{"formula": "InNb3O9", "sg": "P2_1", "xc": "r²SCAN+rVV10", "volumetric mass density [g/cm^3]": 5.75, "energy relative to competing phases [meV per atom]": 58, "cohesive energy of the solid [eV atom⁻¹]": 6.42}
{"formula": "eta-Ta2N3", "xc": "PET-OMAD-S (machine-learned potential)", "ΔH_f [eV atom⁻¹]": -1.27}
{"formula": "Al13.9Si12.7La10.9O62.5 glass", "xc": "r²SCAN+rVV10", "remark": "a learned potential made the glass", "c_v (harmonic, 100 K) [kJ/(kg K)]": 0.204, "c_v (harmonic, 150 K) [kJ/(kg K)]": 0.310, "c_v (harmonic, 200 K) [kJ/(kg K)]": 0.396, "c_v (harmonic, 250 K) [kJ/(kg K)]": 0.465, "c_v (harmonic, 300 K) [kJ/(kg K)]": 0.519, "c_v (harmonic, 400 K) [kJ/(kg K)]": 0.597}
{"formula": "SnGe7Si4", "sg": "P1", "case": "+1.6% biaxial strain in the (001) plane", "xc": "DFT (r2SCAN)", "cell volume per atom [Å3/atom]": 23.3}
{"formula": "MgMnPt2", "sg": "I4/mmm", "xc": "DFT (r2SCAN)", "real part of the dielectric function at 633 nm": -5.7, "imaginary permittivity ε″ at 633 nm": 24}
{"formula": "SrNi2", "sg": "C2/m", "xc": "DFT (r2SCAN)", "elastic constant C11 [GPa]": 97.8, "elastic constant C12 [GPa]": 39.3, "elastic constant C13 [GPa]": 50.0, "elastic constant C22 [GPa]": 157, "elastic constant C23 [GPa]": 40.4, "elastic constant C33 [GPa]": 106}
{"formula": "ordered Al0.25Ga0.75Te0.75Se0.25", "sg": "Cm", "case": "-0.5% biaxial strain in the (001) plane", "xc": "SOGGA11", "computed band gap [eV]": 0.92}
{"formula": "Ca2ZnO3", "sg": "Cmc2_1", "case": "Li-on-Ca substitution, in the growth that favours it most", "xc": "r²SCAN with HSE06 band edges", "remark": "further charges may be stable", "defect formation energy at the valence band maximum (q = +1) [eV]": 1.01, "defect formation energy at the valence band maximum (q = 0) [eV]": 0.99, "defect formation energy at the valence band maximum (q = -1) [eV]": 2.11}
{"formula": "Pt2PdSb", "sg": "P4/mmm", "xc": "DFT (r2SCAN)", "computed band gap [eV]": 0.00}
{"formula": "MgVO3", "sg": "Cmcm", "xc": "r²SCAN+U", "rigidity modulus [GPa]": 36.7, "Young's modulus [GPa]": 99.9, "transverse contraction ratio": 0.36, "volumetric mass density [g/cm^3]": 2.95, "inverse volume compressibility [GPa]": 120, "A^U": 2.6}
{"formula": "Si17.8La13.9Zr3.9O64.3 glass", "xc": "r²SCAN+rVV10", "remark": "a learned potential made the glass", "c_v (harmonic, 100 K) [kJ/(kg K)]": 0.199, "c_v (harmonic, 150 K) [kJ/(kg K)]": 0.289, "c_v (harmonic, 200 K) [kJ/(kg K)]": 0.358, "c_v (harmonic, 250 K) [kJ/(kg K)]": 0.412, "c_v (harmonic, 300 K) [kJ/(kg K)]": 0.455, "c_v (harmonic, 400 K) [kJ/(kg K)]": 0.516}
{"formula": "D0a MoNi3", "xc": "DFT (r2SCAN)", "percent change in lattice parameter a per 1% change in volume": 0.35, "percent change in lattice parameter b per 1% change in volume": 0.33, "linear strain along c (%) per 1% increase in volume": 0.32}
{"formula": "Sr2Ag2AsPO8", "sg": "Amm2", "xc": "DFT (PBEsol)", "lowest optical-branch frequency at the BZ center (negative for an imaginary mode) [cm⁻¹]": 35.95, "average ε_∞": 3.671, "static refractive index n(0) averaged over directions": 1.916}
{"formula": "NbNi5", "sg": "F-43m", "xc": "DFT (r2SCAN)", "rigidity modulus [GPa]": 112, "Young's modulus [GPa]": 289, "transverse contraction ratio": 0.29, "volumetric mass density [g/cm^3]": 9.21, "inverse volume compressibility [GPa]": 229, "A^U": 0.03}
{"formula": "BaSc4S6", "sg": "Cmcm", "xc": "DFT (r2SCAN)", "Ba-site V_zz [×10²¹ V/m²]": -6.70, "EFG asymmetry parameter η at the Ba site": 0.86, "Ba quadrupolar coupling constant C_Q (absolute value) [MHz]": 38.3, "highest pure quadrupole resonance frequency of barium [MHz]": 21.3}
{"formula": "TlSr2NbO6", "sg": "P2_1/c", "xc": "DFT (r2SCAN)", "E_above_hull [meV per atom]": 0.0, "cohesive energy of the solid [eV atom⁻¹]": 5.52, "volumetric mass density [g/cm^3]": 6.75, "formation energy with SOC [eV atom⁻¹]": -2.592}
{"formula": "CsRh16Al12As4", "sg": "P4/mmm", "xc": "DFT (r2SCAN)", "volumetric mass density [g/cm^3]": 7.10, "energy relative to competing phases [meV per atom]": 89, "cohesive energy of the solid [eV atom⁻¹]": 5.25, "D(E_F) [per eV per atom]": 0.35}
{"formula": "SrCa24Mg7O32", "sg": "Fmmm", "xc": "r²SCAN0", "cell volume per atom [Å3/atom]": 12.8}
{"formula": "Gd3(BO3)2F3", "sg": "C2/c", "xc": "DFT (r2SCAN)", "elastic constant C44 [GPa]": 67.9, "elastic constant C55 [GPa]": 53.2, "elastic constant C66 [GPa]": 51.5, "elastic constant C15 [GPa]": -6.3, "elastic constant C25 [GPa]": -0.2, "elastic constant C35 [GPa]": -1.3}
{"formula": "Cs2Cu2NpSe4", "sg": "C2/m", "xc": "r²SCAN+rVV10 shifted to the HSE06 gap", "refractive index in the long-wavelength limit": 2.57, "ε_inf": 6.60, "RI at 589 nm": 3.13, "optical anisotropy Δn in the long-wavelength limit": 0.450, "birefringence at a wavelength of 589 nm": 1.280, "direct-transition absorption onset at α = 1 × 10⁴ cm⁻¹ [eV]": 1.57}
{"formula": "amorphous Ga0.9B0.1O1.5/GaN", "xc": "r²SCAN with hybrid band edges", "remark": "a learned potential made the glass", "VBO (barrier for holes) [eV]": 1.433}
{"formula": "ordered Sr0.5Ca0.5Au2", "sg": "Immm", "xc": "DFT (r2SCAN)", "electron occupation of the 5d subshell per gold atom": 9.8, "Au 5d-band center vs. E_F (occupied states) [eV]": -4.45}
{"formula": "Ni(N2H5)2(SO4)2", "sg": "P-1", "xc": "r²SCAN+U+rVV10", "remark": "without LO-TO splitting", "maximum zone-center phonon frequency (no LO-TO splitting) [cm⁻¹]": 3452}
{"formula": "Ba6TeSe2S3", "sg": "C2/m", "case": "at 600 K", "xc": "r²SCAN+rVV10", "a-axis lattice thermal conductivity [W/m·K]": 1.7, "lattice contribution to the b-axis thermal conductivity [W/m·K]": 1.7, "lattice thermal conductivity along [001] [W/m·K]": 1.7}
{"formula": "Li5IrO5", "sg": "C2/m", "xc": "DFT (r2SCAN)", "ΔH_f [eV atom⁻¹]": -1.72}
{"formula": "Sr2RhGe2", "sg": "C2/m", "xc": "DFT (r2SCAN)", "(ρλ)_max (worst transport axis) [×10⁻¹⁶ Ω m²]": 70.9}
{"formula": "MoP(10-10)/NbB(010) stack", "xc": "r²SCAN+rVV10", "work of separation (WoS) [J m⁻²]": 5.53, "shortest film–substrate distance [Å]": 2.50, "CPD [eV]": 1.37}
{"formula": "Fe3Ir2", "sg": "I4/mmm", "xc": "DFT (r2SCAN)", "E(lowest collinear) − E(spin spiral) [meV per magnetic atom]": 0.0, "spin-spiral rotation angle per unit length [° per nm]": 0, "deviation from collinearity of the nearest mutually rotated spins in the spin spiral [°]": 0.00, "relative reduction in the energy cost of a spin twist due to competing magnetic couplings [%]": 30}
{"formula": "Ba5S4I", "sg": "C2/m", "xc": "r²SCAN+rVV10", "computed SOC-corrected band gap [eV]": 0.00}
{"formula": "DyPt2Si2", "sg": "P4/nmm", "xc": "DFT (r2SCAN)", "rigidity modulus [GPa]": 38.6, "Young's modulus [GPa]": 108, "transverse contraction ratio": 0.39, "volumetric mass density [g/cm^3]": 11.8, "inverse volume compressibility [GPa]": 168, "A^U": 4.5}
{"formula": "HfTi2Se4", "sg": "C2/m", "xc": "DFT (r2SCAN)", "Hf 5d partial density of states at the Fermi level per eV per Hf atom": 0.57, "Ti 3d partial density of states at the Fermi level per eV per Ti atom": 0.77, "Se 4p partial density of states at the Fermi level per eV per Se atom": 0.061}
{"formula": "ordered MgPb2S2.5Se0.5", "sg": "Pmm2", "xc": "DFT (r2SCAN)", "cell volume per atom [Å3/atom]": 24.3}